Simulation summary

ordered Ga0.2Al0.8Sb in Imm2 by r²SCAN and r²SCAN+rVV10 (remark: signs depend on the cell's orientation) -> 13 component of the linear electro-optic tensor r -2.47 pm/V, 51 component of the linear electro-optic tensor r -2.43 pm/V, 42 component of the linear electro-optic tensor r 2.31 pm/V, 23 component of the linear electro-optic tensor r 2.30 pm/V, 33 component of the linear electro-optic tensor r -0.12 pm/V
silver magnesium tin sulfide Ag2MgSnS4 in P-42m by r2SCAN (remark: signs depend on the cell's orientation) -> 41 component of the linear electro-optic tensor r 1.34 pm/V, 63 component of the linear electro-optic tensor r 0.09 pm/V
CaAlO4B in Ccc2 by r2SCAN (remark: signs depend on the cell's orientation) -> 33 component of the linear electro-optic tensor r 0.87 pm/V, 23 component of the linear electro-optic tensor r -0.67 pm/V, 13 component of the linear electro-optic tensor r -0.50 pm/V, 42 component of the linear electro-optic tensor r -0.49 pm/V, 51 component of the linear electro-optic tensor r -0.37 pm/V
lutetium zirconium oxide Lu4Zr3O12 in P1 by r2SCAN (remark: signs depend on the cell's orientation) -> 33 component of the linear electro-optic tensor r -0.63 pm/V, 32 component of the linear electro-optic tensor r 0.62 pm/V, 51 component of the linear electro-optic tensor r -0.61 pm/V, 22 component of the linear electro-optic tensor r -0.42 pm/V, 43 component of the linear electro-optic tensor r -0.19 pm/V, 52 component of the linear electro-optic tensor r -0.17 pm/V
MgAl2Te3Se in P1 by r²SCAN and r²SCAN+rVV10 (remark: signs depend on the cell's orientation) -> 41 component of the linear electro-optic tensor r 2.65 pm/V, 52 component of the linear electro-optic tensor r 2.62 pm/V, 63 component of the linear electro-optic tensor r 2.39 pm/V, 23 component of the linear electro-optic tensor r 0.70 pm/V, 51 component of the linear electro-optic tensor r -0.68 pm/V, 13 component of the linear electro-optic tensor r -0.61 pm/V
stannite InZn2CuS4 in I-42m by r2SCAN (remark: signs depend on the cell's orientation) -> 63 component of the linear electro-optic tensor r -1.80 pm/V, 41 component of the linear electro-optic tensor r -1.18 pm/V
Ga2Te2Se in Cc by r²SCAN and r²SCAN+rVV10 (remark: signs depend on the cell's orientation) -> 42 component of the linear electro-optic tensor r -1.77 pm/V, 62 component of the linear electro-optic tensor r 0.53 pm/V, 23 component of the linear electro-optic tensor r -0.01 pm/V, 21 component of the linear electro-optic tensor r 0.00 pm/V
AsTeS2 in P1 by r²SCAN and r²SCAN+rVV10 (remark: signs depend on the cell's orientation) -> 52 component of the linear electro-optic tensor r 0.35 pm/V, 21 component of the linear electro-optic tensor r -0.34 pm/V, 61 component of the linear electro-optic tensor r -0.27 pm/V, 31 component of the linear electro-optic tensor r 0.26 pm/V, 51 component of the linear electro-optic tensor r -0.09 pm/V, 13 component of the linear electro-optic tensor r 0.05 pm/V